Simulation summary

r²SCAN run on Ni3Zr8N8S8 [R-3m] finished: unit cell volume (hexagonal axes) = 1208 Å³, number of formula units Z = 3
PET-OMat-S (machine-learned potential) run on Mg₃ZnSe₄ [P-43m, cubic] finished: unit cell volume = 209.1 Å³, number of atoms in the cell = 8, volume per atom = 26.13 Å³
CHGNet 0.3.0 (machine-learned potential) run on In2W3O12 [Pbcn] finished: unit cell volume (68 atoms) = 1345 Å³
r²SCAN+SOC run on TcO₃ [Pm-3m, cubic] finished: cell volume = 52.01 Å³, number of atoms in the cell = 4, volume per atom = 13.00 Å³
PET-OMAD-S (machine-learned potential) run on Ni₂AuPb [Fm-3m, cubic] finished: unit-cell volume (16 atoms) = 238.9 Å³
PET-MAD-S 1.6+D3(BJ) (machine-learned potential) run on face-centered cubic Ar finished: cell volume V (4 atoms) = 148.8 Å³
GGA-PBEsol run on RuCuGa2 [P4/mmm] finished: volume of the conventional unit cell (4 atoms) = 53.19 Å³
r²SCAN run on Ag3Bi [Pmmn] finished: volume of the conventional unit cell = 165.2 Å³, number of atoms in the cell = 8
r²SCAN run on KLiS [P-6m2, hexagonal] finished: cell volume = 68.74 Å³, number of formula units Z = 1, volume per atom = 22.91 Å³
SevenNet-0 (machine-learned potential) run on wurtzite BeTe [P6₃mc, hexagonal] finished: cell volume (Z = 2) = 91.19 Å³, volume per atom = 22.80 Å³
GGA-PBEsol run on BaYAgS₂Se [Cmcm, orthorhombic] finished: cell volume = 589.8 Å³, number of atoms in the cell = 24, volume per atom = 24.57 Å³
r²SCAN+rVV10 run on Li₂PaSe₃ [Immm, orthorhombic] finished: conventional cell volume = 274.7 Å³, number of atoms in the cell = 12
r²SCAN run on ZrRe₂Si₆ [I4/mmm, tetragonal] finished: unit cell volume = 251.3 Å³, number of atoms in the cell = 18
r²SCAN+rVV10 run on ZnRuF₇ [C2/m, monoclinic] finished: cell volume V = 449.6 Å³, number of atoms in the cell = 36
r²SCAN run on Pd₂Cu₂Au₇ [Immm, orthorhombic] finished: volume of the conventional unit cell = 365.9 Å³, number of formula units Z = 2
GGA-PBEsol run on GaAl₇Sb₇As [Pmm2, orthorhombic] finished: volume of the unit cell (16 atoms) = 455.2 Å³
SCAN run on rock-salt LaTe finished: cell volume V (8 atoms) = 272.2 Å³
GGA-PBEsol run on Nb₂SnO₆ [P-3m1, trigonal] finished: cell volume V = 101.4 Å³, number of formula units Z = 1, volume per atom = 11.27 Å³
MACE-MPA-0 (machine-learned potential) run on LaCoSi₃ [Fmm2, orthorhombic] finished: cell volume = 339.3 Å³, number of formula units Z = 4
r²SCAN+D3(BJ) run on Zr2TiS3Se3 [R3] finished: unit cell volume (hexagonal axes) = 618.1 Å³, number of atoms in the cell = 27
r²SCAN run on Zr4Pd5In [P4/mmm] finished: unit cell volume (10 atoms) = 185.1 Å³
r²SCAN run on V₆O₁₃ [Cm, monoclinic] finished: conventional cell volume (Z = 2) = 439.7 Å³
PET-MAD-S 1.6 (machine-learned potential) run on In₂Al₂As₃P [Pm, monoclinic] finished: unit cell volume = 198.4 Å³, number of formula units Z = 1
SevenNet-l3i5 (machine-learned potential) run on In₂CTe [R3m, rhombohedral] finished: volume of the conventional unit cell (hexagonal axes, 12 atoms) = 302.7 Å³
r²SCAN run on V₃W₂Os₃ [Pmm2, orthorhombic] finished: unit cell volume = 114.9 Å³, number of atoms in the cell = 8, volume per atom = 14.36 Å³
DFT-LDA run on Sr₂HfSnO₆ [I4/m, tetragonal] finished: cell volume V (Z = 2) = 259.3 Å³
r²SCAN run on AcAg₃(PO₄)₃ [Fm-3c, cubic] finished: cell volume V = 2230 Å³, number of formula units Z = 8, volume per atom = 14.67 Å³
rVV10 run on Zr₂SnS₅Te [P1, triclinic] finished: cell volume = 230.0 Å³, number of formula units Z = 1
r²SCAN+U run on SrTiF6 [R-3m] finished: unit cell volume (hexagonal axes) = 310.6 Å³, number of formula units Z = 3, volume per atom = 12.94 Å³
r²SCAN+rVV10 run on two-layer pseudowollastonite (CaSiO3) [C2/c] finished: cell volume (60 atoms) = 782.4 Å³
r²SCAN+U run on CuFeF₄ [C2/m, monoclinic] finished: conventional cell volume (12 atoms) = 142.1 Å³, volume per atom = 11.84 Å³
r²SCAN+rVV10 run on Pb₃Cl₂Br₄ [P-3m1, trigonal] finished: unit-cell volume (Z = 1) = 297.7 Å³